Simulation summary

1. Ta6CrRu3 in P21/m: r2SCAN magnetic moment 0.00 μB/formula unit
2. Co2Se3 in Pbcn: r²SCAN+rVV10 total magnetic moment 0.00 μB/formula unit
3. Sr2HfGeO6 in I4/m: r²SCANh total magnetic moment 0.00 μB/formula unit
4. Ca3MnC in Pmmm: r2SCAN magnetic moment 0.00 μB per formula unit
5. CeCo3B2 in P6/mmm: vdW-DF3-opt2 net magnetic moment 0.00 μB/formula unit
6. Cd3Nd in Fm-3m: HSE12 (remark: not the ground state; doubtful: the run may have ended in a false, metastable or unconverged electronic or spin state) net moment 4.03 μB/formula unit
7. PrIrGe in Pnma: HSE06 (remark: other calculations of this phase find no net moment) total spin moment 2.02 μB per formula unit
8. Co3Ni3Cd2N2 in Pmmm: HSE06 (remark: another spin order may be lower) magnetic moment 4.44 μB per formula unit
9. La3Cr2N6 in I4/mmm: PBEsol magnetic moment per formula unit 0.00 μB
10. Cu2Ti5O12 in P-1: r²SCAN+U+rVV10 (remark: the magnetic order is undecided) net moment 2.00 μB per formula unit
11. FeCoP in P42/mmc: r2SCAN magnetic moment 0.00 μB/formula unit
12. Ag2YBiS4 in R-3m: r²SCAN+rVV10 total spin moment 0.00 μB/formula unit
13. Li2Ge2TeSe2 in R-3m: r²SCAN+rVV10 total spin moment 0.00 μB/formula unit
14. Na3Li2SrNbNiAs4 in P1: r²SCAN+rVV10 magnetic moment 0.00 μB/formula unit
15. Ba3Ag4Ga4 in Immm: r2SCAN magnetic moment 0.00 μB per formula unit
16. Sr2MnSbO6 in I4/mmm: PBE+U (remark: other calculations of this phase find no net moment) net magnetic moment 4.0 μB per formula unit